Formula	Symmetry	Method	Mean Bader atomic volume of cesium [Å^3]	Mean Bader atomic volume of tellurium [Å^3]
CsTe4	P2_1/c, No. 14	r2SCAN+rVV10	41.0	40.3